Ba2UO2N2 (space group I4/mmm) | DFT-r2SCAN | magnitude of the N quadrupole coupling constant: 0.411 MHz | position of the highest-frequency peak in the nitrogen NQR spectrum: 0.333 MHz
LiRhP2O7 (space group P21) | DFT-r2SCAN | number of 4d electrons per rhodium atom in filled states: 7.2 | occupied Rh 4d band center relative to the valence band maximum: -2.01 eV | number of 3p electrons per phosphorus atom in filled states: 1.1 | occupied P 3p band center relative to the valence band maximum: -6.76 eV | number of 2p electrons per oxygen atom in filled states: 5.0 | occupied O 2p band center relative to the valence band maximum: -4.48 eV
TiSnSe4 (space group P2/m) | r²SCAN+rVV10 (remark: has imaginary modes) | most negative phonon frequency: -61 1/cm | highest lattice vibrational frequency: 285 1/cm
Na4P2S6 (space group C2/m), at 300 K | DFT-r2SCAN | median heat-carrier MFP: 11 nm | median vg of heat-carrying phonons: 2.3 km s⁻¹ | τ_median of heat-conducting phonons: 4.5 ps
NbSe2 (space group R-3m) | HSE06+D3(BJ) | calculated bandgap: 0.00 eV; vs experiment: NbSe2 (2H, P63/mmc): band gap = 0 eV (a metal, no gap)
monoclinic ZrO2 (space group P21/c), Si on Zr's site next to Sr on Zr's site | DFT-HSE06 (remark: a level of Si_Zr–Sr_Zr may be missing) | μ_spin(q = -2): 0 μB
(NH4)3P3O6N3H3·H2O (space group P21) | r²SCAN+rVV10 shifted to the HSE06 gap | refractive index along the c axis at 589 nm: 1.57 | refractive index for 589 nm light polarised parallel to the b-axis: 1.58 | RI (589 nm, ⊥ bc plane): 1.58
WO3 (space group Im-3), n-type conduction | HSE06 + spin-orbit coupling | thermoelectric power at 300 K and a carrier density of 1e+18 cm⁻³: -422 μV/K | thermoelectric power at 300 K and a carrier density of 1e+19 cm⁻³: -233 μV/K | thermoelectric power at 300 K and a carrier density of 1e+20 cm⁻³: -108 μV/K | thermoelectric power at 300 K and a carrier density of 1e+21 cm⁻³: -44 μV/K